Formula; Space group; Functional; Result
NbCo10B3; Fm-3m; r2SCAN meta-GGA; "μ_Nb -0.23 μ_B; μ_B -0.08 μ_B"
CaNiNb2N4; Cmcm; r2SCAN meta-GGA; μ_Ni 0.09 μ_B
NiPd3Pt4; C2/m; r2SCAN meta-GGA; μ_Ni 1.18 μ_B
VMnFe14; Cmmm; r2SCAN meta-GGA; "μ_V -1.94 μ_B; μ_Mn 3.22 μ_B"